First-principles data

Task: estimate the r2SCAN+rVV10 with HSE06 band edges result for a native Er interstitial (Er<sub>i</sub>) in cubic Cs<sub>2</sub>NaErCl<sub>6</sub> (space group Fm-3m).
Answer: unpaired electrons outside 4f shells (charge +3) 0.00, unpaired electrons outside 4f shells (charge +2) 1, unpaired electrons outside 4f shells (charge +1) 2 and unpaired electrons outside 4f shells (charge -1) 2

Task: estimate the r2SCAN with HSE06 band edges result for Mg on Nd's site in BaNdGaO4 (space group P212121) (remark: further charges may be stable).
Answer: unpaired electrons outside 4f shells (charge +2) 1, unpaired electrons outside 4f shells (charge 0) 1 and unpaired electrons outside 4f shells (charge -1) 0.00

Q: What does r2SCAN with HSE06 band edges give for a Tb antisite on the Cu site in cubic terbium copper antimonide (Tb₃Cu₃Sb₄) (space group I4̄3d) (remark: further charges may be stable)?
A: The unpaired electrons outside 4f shells (charge +2) is 0.00 and the unpaired electrons outside 4f shells (charge +1) is 1.